Calculated properties

MACE-MPA-0 (machine-learned potential) predicts that CrNi$_6$Sb (chromium nickel antimonide) (space group P4/mmm) has a cell volume V (Z = 1) of 96.85 Å³.
DFT (r2SCAN) predicts that YAl$_4$N$_5$ (yttrium aluminum nitride) (space group I4/m) has a cell volume V of 194.7 Å³ and a number of formula units Z of 2.
r2SCAN+U gives HoMnO$_6$Te (space group C2/c) a cell volume V of 443.5 Å³, a number of atoms in the cell of 36 and a volume per atom of 12.32 Å³.
DFT (r2SCAN) gives the La-Rh-Ir-Pt compound La$_6$Rh$_2$IrPt (space group R3) a cell volume V (hexagonal axes, Z = 3) of 905.7 Å³.
rVV10 gives HfTaS3Se (space group P3m1) a cell volume V of 132.1 Å³, a number of formula units Z of 1 and a volume per atom of 22.01 Å³.
CHGNet 0.3.0 (machine-learned potential) gives Ge2N2O (space group Cc) a cell volume V of 272.7 Å³ and a number of atoms in the cell of 20.
DFT (r2SCAN) predicts that the Zr-Cr-Mn-Co compound Zr$_2$CrMnCo$_2$ (space group Cmcm) (remark: doubtful: it relaxed to a cell whose proportions differ from the given one's by over 8%) has a cell volume V of 363.2 Å³, a number of formula units Z of 4 and a volume per atom of 15.13 Å³.
DFT (PBE) gives rock-salt InP (space group Fm-3m) a cell volume V of 168.9 Å³ and a number of atoms in the cell of 8.
SevenNet-l3i5+D3(BJ) (machine-learned potential) gives AlLa$_4$Lu$_2$O$_{12}$Sc (space group Cm) a cell volume V of 563.6 Å³ and a number of formula units Z of 2.
hybrid DFT (HSE06) gives Rb$_3$KO$_2$ (rubidium potassium oxide) (space group R3m) a cell volume V (hexagonal axes) of 448.7 Å³ and a number of formula units Z of 3.
r2SCAN+rVV10 gives Hf3TeSe2S3 (space group Cmc21) a cell volume V of 925.2 Å³ and a number of atoms in the cell of 36.
PBE+D3(BJ) predicts that AsP$_2$ (space group Pa$\bar{3}$) has a cell volume V of 220.0 Å³ and a number of atoms in the cell of 12.
DFT (r2SCAN) predicts that C$_5$Si$_4$Ti (space group R3m) has a cell volume V (hexagonal axes) of 326.3 Å³, a number of atoms in the cell of 30 and a volume per atom of 10.88 Å³.
DFT (PBEsol) predicts that Nb2Cr3 (space group I4/mmm) has a cell volume V (10 atoms) of 137.1 Å³.
r2SCAN+rVV10 gives AgBiP$_2$S$_6$ (space group P$\bar{1}$) a cell volume V of 438.2 Å³ and a number of formula units Z of 2.
SCAN gives AgPtAs (silver platinum arsenide) (space group F$\bar{4}$3m) a cell volume V of 224.0 Å³, a number of atoms in the cell of 12 and a volume per atom of 18.67 Å³.
hybrid DFT (HSE06) predicts that TiO$_2$ (titanium oxide) (space group I4/mmm) has a cell volume V (Z = 8) of 282.0 Å³ and a volume per atom of 11.75 Å³.
PET-OMat-S+D3(BJ) (machine-learned potential) predicts that BeTe (space group R-3m) has a cell volume V (hexagonal axes) of 265.1 Å³, a number of atoms in the cell of 12 and a volume per atom of 22.09 Å³.
SevenNet-0 (machine-learned potential) predicts that the Gd-Co compound GdCo$_5$ (space group P6/mmm) has a cell volume V of 83.68 Å³, a number of formula units Z of 1 and a volume per atom of 13.95 Å³.
DFT (r2SCAN) gives the Ce-Mn-Ni compound CeMnNi$_4$ (space group F$\bar{4}$3m) a cell volume V (Z = 4) of 330.5 Å³ and a volume per atom of 13.77 Å³.
DFT (r2SCAN) predicts that Fe$_4$HP$_2$Zr (space group Pmn2$_1$) has a cell volume V (Z = 2) of 182.4 Å³.
DFT (r2SCAN) predicts that tetragonal BiAl2S4 (space group P4/nnc, No. 126) has a cell volume V (Z = 4) of 693.8 Å³.
DFT-LDA predicts that hexagonal close-packed Zn has a cell volume V of 26.68 Å³ and a number of atoms in the cell of 2.
r2SCAN+rVV10 gives La2TiWS6 (space group P21) a cell volume V (Z = 2) of 409.6 Å³.
MS-B86bl gives O$_4$SeTe (space group C222$_1$) a cell volume V (Z = 4) of 380.7 Å³.
DFT (PBEsol) predicts that AgCu$_2$GaO$_4$ (silver copper gallium oxide) (space group I$\bar{4}$2m) has a cell volume V (Z = 2) of 184.2 Å³.
PET-OMat-S (machine-learned potential) predicts that ordered Ta$_{0.5}$Nb$_{0.5}$P (space group Imm2) has a cell volume V of 128.4 Å³, a number of atoms in the cell of 8 and a volume per atom of 16.05 Å³.
BLYP gives rock-salt CdS (space group Fm-3m) a cell volume V (8 atoms) of 176.7 Å³ and a volume per atom of 22.09 Å³.
r2SCAN+rVV10 gives W$_2$Fe$_3$Ge (tungsten iron germanide) (space group P6$_3$/mmc) a cell volume V of 155.2 Å³ and a number of formula units Z of 2.
DFT (PBEsol) predicts that ScTiP (scandium titanium phosphide) (space group P4/nmm) has a cell volume V of 96.77 Å³ and a number of atoms in the cell of 6.
DFT (r2SCAN) gives AgRhO$_2$ (silver rhodium oxide) (space group P6$_3$/mmc) a cell volume V (8 atoms) of 102.2 Å³.
MACE-MPA-0 (machine-learned potential) predicts that Ti$_2$IrPtSi$_4$ (titanium iridium platinum silicide) (space group Pm) has a cell volume V (Z = 1) of 114.1 Å³.